Simulation summary

formula	space group	case	functional	remark	result
BaAs2P	C2/m	-	r2SCAN+rVV10 and r2SCAN	-	electron Frohlich coupling 0.681; electron polaron binding 11 meV; electron polaron mass 0.52 m_e; hole Frohlich coupling 0.692; hole polaron binding 11 meV; hole polaron mass 0.57 m_e
monoclinic BBiO3	P21/c, no. 14	Sn atom occupying a Bi lattice site (Sn_Bi)	HSE06	-	transition level above valence band (+1/-1) 2.17 eV; transition level below conduction band (+1/-1) 2.26 eV
monoclinic Al3V2	C2/m, no. 12	neutral vanadium monovacancy (v_V), supercell of 30 atoms	r²SCAN	-	density of states within about 0.4 eV of the Fermi level 0.510 states/eV per atom
rhombohedral Li7O6Ta	R3, no. 146	-2.25% (11-20) biaxial strain	SevenNet-0 (machine-learned potential)	-	energy relative to the unstrained cell 4.829 meV/atom; mean in-plane stress, positive in tension -3.593 GPa
C-type O3Sc2	-	Si-vacancy pair (Si_Sc–V_Sc)	HSE06	the host may rearrange around Si_Sc–v_Sc(+3); shallow levels aren't counted	highest stable charge 3 e
triclinic C48H20Cl4	P-1, no. 2	-	r2SCAN+rVV10	-	energy of formation 0.0 eV per atom
Ca5Ir3O12	P-62m	dilute Si solute	r²SCAN	it replaces Ir	heat of solution at saturation 1.67 eV; change of volume -7.7 Å³ per solute atom
Pt2Mg3Ag3	R-3m	1 + 1 superlattice	TM	-	density of states within about 0.4 eV of the Fermi level 0.362 states/eV per atom
triclinic NaCo2(SO3)2(OH)·H2O	P-1, no. 2	-	r2SCAN+U+rVV10	-	bulk over shear modulus 2.19; longitudinal sound speed 5.12 km/s; transverse sound speed 2.73 km/s; mean sound speed 3.05 km/s; Debye temperature 409 K; minimum lattice thermal conductivity 1.2 W/(m K)
trigonal Cl9Cs3Mn2Na	P-3m1, no. 164	-	HSE06	-	computed gap of one spin 5.28 eV
NaSrLaBr6	P3	-	PBEsol	doubtful	hole mass (harmonic mean over directions) 0.911 m_e
rhombohedral NiV3Zr2	R-3m, no. 166	-	r²SCAN	-	largest spin moment within a sphere 0.63 μB
Ca5Ag12Zn2	C2/m	-	r²SCAN	-	plasma frequency 3.98 eV; rms Fermi velocity 5.83 ×10⁵ m/s; resistivity times mean free path 19.4 ×10⁻¹⁶ Ω m²; lowest plasma frequency 3.25 eV; highest plasma frequency 4.53 eV; resistivity times mean free path along best axis 15.3 ×10⁻¹⁶ Ω m²
triclinic Mo2VW4	P-1, no. 2	-	r²SCAN	-	states at Fermi level with spin-orbit coupling 0.40 per eV per atom
rhombohedral CO2	R-3c, no. 167	P = 1 GPa	HSE06+D3(BJ)	-	lowest optical phonon at the zone centre (negative if imaginary) 28.17 cm⁻¹
rhombohedral CaGeSi	R-3m, no. 166	-	r²SCAN	-	states at the Fermi level per eV per atom of its element (Ca 3d) 0.27; states at the Fermi level per eV per atom of its element (Ge 4s) 0.020; states at the Fermi level per eV per atom of its element (Ge 4p) 0.066; states at the Fermi level per eV per atom of its element (Si 3p) 0.075